With PBEsol, we obtain for La2PtSe (space group P63/mmc) a wavenumber of the lowest-lying optical phonon at the Brillouin zone centre (negative if imaginary) of 35.45 cm-1.
With BEEF-vdW, we obtain for PbCdSn2Se4 (space group P2/m) (+0.8% biaxial strain in the (001) plane) a wavenumber of the lowest-lying optical phonon at the Brillouin zone centre (negative if imaginary) of -31.91 cm-1.
With PET-OMAD-S (machine-learned potential), we obtain for CaAg2SiS3Se (space group P1) a wavenumber of the lowest-lying optical phonon at the Brillouin zone centre (negative if imaginary) of 49.65 cm-1.
Calculations on Al5InN6 (space group P31m) with r2SCAN yield a wavenumber of the lowest-lying optical phonon at the Brillouin zone centre (negative if imaginary) of 177.2 cm-1, an average κL at room temperature of 83.65 W m⁻¹ K⁻¹, a κL along the c axis at room temperature of 88.30 W m⁻¹ K⁻¹ and an orientation-averaged phonon thermal conductivity at room temperature for isotopically pure material of 83.91 W m⁻¹ K⁻¹.
With HSE06, we obtain for ReMoB2 (space group Amm2) (on the lattice of ReCrB2) a wavenumber of the lowest-lying optical phonon at the Brillouin zone centre (negative if imaginary) of 197.3 cm-1.
Calculations on CdInLa2 (space group P4/mmm) with HSE06 yield a wavenumber of the lowest-lying optical phonon at the Brillouin zone centre (negative if imaginary) of 76.63 cm-1.
With HISS, we obtain for anti-NiAs-type RhB a wavenumber of the lowest-lying optical phonon at the Brillouin zone centre (negative if imaginary) of 218.1 cm-1.
Calculations on SnPbZnMgS4 (space group P2/m) (+1.2% axial strain in the [010] direction) with r2SCAN yield a wavenumber of the lowest-lying optical phonon at the Brillouin zone centre (negative if imaginary) of -43.80 cm-1.
With HISS, we obtain for Ti2As (space group I4/mmm) a wavenumber of the lowest-lying optical phonon at the Brillouin zone centre (negative if imaginary) of 124.3 cm-1.
With LDA, we obtain for Ge4Si3C (space group P3m1) a wavenumber of the lowest-lying optical phonon at the Brillouin zone centre (negative if imaginary) of 65.68 cm-1.
Calculations on NaCa2PO (space group P4/mmm) with PBEsol yield a wavenumber of the lowest-lying optical phonon at the Brillouin zone centre (negative if imaginary) of 89.07 cm-1.
Calculations on In4AsPSb2 (space group I-4) with r2SCAN yield a wavenumber of the lowest-lying optical phonon at the Brillouin zone centre (negative if imaginary) of 48.32 cm-1.
Calculations on ScGaAl2N4 (space group Pmm2) with r2SCAN yield a wavenumber of the lowest-lying optical phonon at the Brillouin zone centre (negative if imaginary) of 156.5 cm-1, a ⟨ε∞⟩ of 5.175 and a zero-frequency electronic refractive index (directional average) of 2.275.
Calculations on Fe2CaS4 (space group I4/m) with HSE03 yield a wavenumber of the lowest-lying optical phonon at the Brillouin zone centre (negative if imaginary) of -71.48 cm-1.
With HSE06, we obtain for Y2SbO2 (space group I4/mmm) a wavenumber of the lowest-lying optical phonon at the Brillouin zone centre (negative if imaginary) of 67.13 cm-1.
Calculations on VMoN2 (space group P-6) with PBEsol yield a wavenumber of the lowest-lying optical phonon at the Brillouin zone centre (negative if imaginary) of 220.6 cm-1, a 300 K lattice-scattering resistivity in the basal plane of 13.22 μΩ·cm, a 300 K lattice-scattering resistivity along c of 10.34 μΩ·cm, an electron-phonon coupling strength λ of 0.363 and a mean free path le of conduction electrons at room temperature of 7.689 nm.